Simulation summary

Task: estimate the DFT-r2SCAN result for rhombohedral Mn3O(CN2)2 [R3m].
Answer: unit cell volume (hexagonal axes, 30 atoms) 349.8 Å³

Q: What does EAM (force field) give for hexagonal W3Co2Al3 [P-62m]?
A: The unit cell volume (Z = 1) is 128.2 Å³ and the volume per atom is 16.03 Å³.

Q: What does DFT-PBE give for trigonal AlGaAs2 [P3m1]?
A: The cell volume is 94.56 Å³ and the number of formula units Z is 1.

Q: What does PET-MAD-S 1.6+D3(BJ) (machine-learned potential) give for rhombohedral BiSbTe2Se [R3m]?
A: The unit cell volume (hexagonal axes) is 474.8 Å³ and the number of atoms in the cell is 15.